tetragonal magnesium tantalum ruthenium boride MgTa2Ru5B2 [P4/mbm] by r2SCAN => resistivity times mean free path along worst axis 24.3 ×10⁻¹⁶ Ω m²
AgInGa4 [C2/m] by r2SCAN => resistivity times mean free path along worst axis 16.6 ×10⁻¹⁶ Ω m²
trigonal yttrium hafnium arsenide Y2HfAs3 [P-3m1] by r2SCAN => resistivity times mean free path along worst axis 44.7 ×10⁻¹⁶ Ω m²
hexagonal lanthanum tungsten germanide LaWGe3 [P6_3/mmc] by r2SCAN => resistivity times mean free path along worst axis 62.3 ×10⁻¹⁶ Ω m²
monoclinic Y-Co compound Y2Co [C2/m] by r2SCAN => resistivity times mean free path along worst axis 40.6 ×10⁻¹⁶ Ω m²
Mn4SnTe8 [R-3m] by r2SCAN+rVV10 => resistivity times mean free path along worst axis 47.9 ×10⁻¹⁶ Ω m², spin polarisation of current 92 %
rhombohedral Y8NTe4S3 [R-3m] by r2SCAN => resistivity times mean free path along worst axis 148 ×10⁻¹⁶ Ω m²
monoclinic V6C5 [C2/m] by r2SCAN => resistivity times mean free path along worst axis 15.6 ×10⁻¹⁶ Ω m²
FeB-type HfSi [Pnma] by r2SCAN => resistivity times mean free path along worst axis 35.3 ×10⁻¹⁶ Ω m²
orthorhombic Y-Pd-Ga compound YPd5Ga7 [Imm2] by r2SCAN => resistivity times mean free path along worst axis 35.1 ×10⁻¹⁶ Ω m²
MnPt5Ga [P4/mmm] by r2SCAN => resistivity times mean free path along worst axis 11.5 ×10⁻¹⁶ Ω m², spin polarisation of current 20 %
orthorhombic strontium palladium arsenide Sr2Pd5As3 [Ibam] by r2SCAN => resistivity times mean free path along worst axis 41.4 ×10⁻¹⁶ Ω m²
orthorhombic Sr-Ga-Al compound Sr3Ga8Al3 [Immm] by r2SCAN => resistivity times mean free path along worst axis 25.7 ×10⁻¹⁶ Ω m²
orthorhombic Si2Te [Cmcm] by r2SCAN+rVV10 => resistivity times mean free path along worst axis 361 ×10⁻¹⁶ Ω m²
orthorhombic Zr-Ti-Bi compound ZrTi2Bi [Cmcm] by r2SCAN => resistivity times mean free path along worst axis 85.7 ×10⁻¹⁶ Ω m²
monoclinic calcium palladium antimonide CaPd3Sb2 [C2/m] by r2SCAN => resistivity times mean free path along worst axis 29.7 ×10⁻¹⁶ Ω m²